Calculated properties

compound, symmetry, case, functional, result
BaNiO3, P63mc, -1.5% uniaxial strain along [11-20], HSE06+BSE, energy of the lowest bright exciton 2.836 eV
orthorhombic LaIrAl4, "Cmcm, #63", -, r²SCAN, states at Fermi level with spin-orbit coupling 0.34 per eV per atom; cohesive energy with spin-orbit coupling 4.83 eV/atom
tetragonal ordered ScPtPdZn0.5Cd0.5, "P-4m2, #115", "SL with (m, n) = (1, 1)", MACE-MPA-0 (machine-learned potential), bulk modulus 134 GPa
cubic ordered Cd0.75Zn0.25S, "P-43m, #215", S_i center, HSE06, transition level above valence band (+2/+1) 0.20 eV; transition level below conduction band (+2/+1) 2.13 eV; transition level above valence band (+1/0) 0.59 eV; transition level below conduction band (+1/0) 1.74 eV
YPaSe4, C2/m, at 300 K, r2SCAN+rVV10, lattice thermal conductivity within one 100 nm grain (a) 1.9 W/(m K); lattice thermal conductivity within one 100 nm grain (b) 5.5 W/(m K); lattice thermal conductivity within one 100 nm grain (c) 4.5 W/(m K)
rhombohedral YNaSTe, "R3m, #160", -, HSE06+BSE, binding energy of the lowest direct exciton 0.519 eV; energy of the lowest bright exciton 2.431 eV
tetragonal K2TcBr5Cl, "I4mm, #107", -, r2SCAN+rVV10, "electrons per atom (filled shells, Cl 3p) 5.5; band centre from the valence band top (filled shells, Cl 3p) -2.23 eV"
monoclinic CsTaPS6, "P21/c, #14", -, r2SCAN+rVV10, distance to the next valence band 0.00 eV
InAs/AlAs0.5Sb0.5 on GaSb(001), -, -, HSE06 + spin-orbit coupling, electron barrier from the first layer into the second 1.073 eV; hole barrier from the first layer into the second -0.016 eV; calculated first layer's gap 0.263 eV; calculated second layer's gap 1.320 eV
orthorhombic Nb6VAu, "Cmmm, #65", -, r²SCAN, absorption of a small sphere in water (400 to 700 nm) 13 μm²/μm³; absorption of a small sphere in water (700 to 1350 nm) 2.9 μm²/μm³
trigonal ordered Ta0.5Nb0.5VC, "P3m1, #156", -, MACE-MPA-0 (machine-learned potential), shear modulus (Hill average) 75.61 GPa; Young's modulus (Hill average) 205.1 GPa; elastic constant C11 391.1 GPa; elastic constant C12 145.8 GPa; elastic constant C13 164.7 GPa; elastic constant C33 409.7 GPa
tetragonal AgCuHgGeS4, "I-4, #82", V_Cu center, HSE06, transition level above valence band (0/-1) 0.04 eV; transition level below conduction band (0/-1) 0.99 eV
monoclinic Zn3SeS2(1 3 -3) surface, "Cc, #9", -, r²SCAN, surface energy 0.50 J/m²
monoclinic Li2Al2CrSbO8, "Cm, #8", -, r2SCAN+U, volume 9.6 Å³ per atom
ε-GaSe(0001)/TiO2(101) [I41/amd] interface, -, -, r2SCAN+rVV10 with HSE06 band edges, valence offset (film less substrate) 2.96 eV; conduction offset (film less substrate) 1.14 eV
tetragonal Ti2TaFe2NiAs3, "I-4m2, #119", -, HSE06, calculated least direct gap 1.78 eV